Simulation summary

formula & symmetry & theory & principal EFG component Vzz at the Cs site [×10²¹ V/m²] & ηQ(Cs) & modulus of the cesium nuclear quadrupole coupling e²Qq/h [MHz] & highest NQR transition frequency for Cs [MHz] \\
\hline
Cs2Co3F8 & C2/m & r2SCAN+U & -16.1 & 0.39 & 1.33 & 0.281 \\